Calculated properties

NiAl2Si (Pnma) by r²SCAN => optical absorption per unit volume of a small spherical particle in water between 400 and 700 nm 10 μm²/μm³, optical absorption per unit volume of a small spherical particle in water between 700 and 1350 nm 3.8 μm²/μm³
MgIn2Sn (P4mm) by r²SCAN => optical absorption per unit volume of a small spherical particle in water between 400 and 700 nm 4.4 μm²/μm³, optical absorption per unit volume of a small spherical particle in water between 700 and 1350 nm 1.3 μm²/μm³
YSb2 (Pnma) by r2SCAN+rVV10 => optical absorption per unit volume of a small spherical particle in water between 400 and 700 nm 10 μm²/μm³, optical absorption per unit volume of a small spherical particle in water between 700 and 1350 nm 4.7 μm²/μm³
Pd3Se2 (R32) by r²SCAN => optical absorption per unit volume of a small spherical particle in water between 400 and 700 nm 26 μm²/μm³, optical absorption per unit volume of a small spherical particle in water between 700 and 1350 nm 5.1 μm²/μm³